Simulation summary

Hf6ZnIn in P4/mmm
functional: r2SCAN
electronic density of states at the Fermi level N(EF): 0.82 per eV per atom